DFT results

Compound & Space group & Case & Theory & Result \\
\hline
β-LiSn & - & Mössbauer hyperfine parameters of 119Sn & r²SCAN & mean IS (vs. CaSnO$_3$ or SnO$_2$) 2.28 mm/s \\
hexagonal Sr$_3$(BO$_3$)As & #194 & - & r²SCAN & heat of formation -2.60 eV atom⁻¹ \\
MnP-type iridium monosilicide & - & uniaxial strain ε = +3% along [010] & r²SCAN & average DOS within approximately ±0.2 eV of the Fermi level 0.471 states/eV per atom; strain energy E$_s$ 3.895 meV/atom; uniaxial stress (tension positive) 2.495 GPa \\
LaSn5 & Immm & - & r²SCAN & La-site V$_{zz}$ 5.93 ×10²¹ V/m²; EFG asymmetry parameter η at the La site 0.66; abs(C$_Q$) for La 29.6 MHz; highest pure quadrupole resonance frequency of lanthanum 6.05 MHz \\
tetragonal molybdenum(IV) oxide & - & neutral oxygen vacancy (VO), O-rich growth conditions & r2SCAN+U & formation energy 5.05 eV \\
tetragonal Bi$_2$RuO$_6$ & #136 & - & HSE & calculated bandgap 0.00 eV \\
monoclinic Ag$_2$InBi$_2$ & #11 & - & r2SCAN+rVV10 & reflectance at 450 nm 76 %; reflectance at 550 nm 75 %; reflectance at 633 nm 75 %; reflectance at 650 nm 76 % \\
tetragonal Y$_3$Pd$_2$Ag & #123 & - & r²SCAN & Bader partial charge averaged over Y sites 1.63 e; Bader partial charge averaged over Pd sites -1.73 e; Bader partial charge averaged over Ag sites -1.43 e \\
orthorhombic Al$_4$TiSnO$_{10}$ & #38 & - & GGA-PBEsol & frequency of the lowest Γ-point optical mode (negative values denote imaginary frequencies) 141.8 cm-1; mean clamped-ion dielectric constant 3.833; n$_{avg}$ (long-wavelength limit, mean over directions) 1.958 \\
rhombohedral BaPuO$_2$ & #166 & - & r2SCAN+U & mean Ba Bader volume 25.6 Å³; mean Pu Bader volume 19.3 Å³; mean O Bader volume 13.6 Å³ \\
orthorhombic Y$_2$Ni$_5$Cu$_5$ & #47 & - & r²SCAN & ε$_2$^inter(0.5 eV) 105; ε$_2$^inter(0.75 eV) 71; ε$_2$^inter(1 eV) 45; ε$_2$^inter(1.25 eV) 32; ε$_2$^inter(1.5 eV) 24; ε$_2$^inter(2 eV) 18 \\
trigonal RbCoTc$_2$O$_8$ & #147 & - & r2SCAN+U & calculated bandgap 0.00 eV \\
cubic LiVPtHg & #216 & - & HSE & heat of formation -0.18 eV atom⁻¹ \\
monoclinic La$_3$AsO$_3$ & #12 & - & r²SCAN & density-of-states mass of conduction electrons 1.4 mₑ; N$_c$ at 300 K 4.1e+19 cm⁻³; energy difference between the first and second conduction bands 0.02 eV; effective mass of a hole (m*$_h$) 0.52 mₑ; valence band DOS mass 1.9 mₑ; effective valence band density of states (300 K) 6.6e+19 cm⁻³ \\
BiSbTe3 & R3m & - & r2SCAN+rVV10 & Sb–Te nearest-neighbor distance 3.01 angstrom; Bi–Te nearest-neighbor distance 3.05 angstrom \\
triclinic PtSnSb$_2$ & #2 & - & r2SCAN+rVV10 & volume per atom 25.8 Å3/atom \\